According to DFT-r2SCAN, AgZr(BO3)2 (C2/c) has a calculated density of 4.75 g/cc.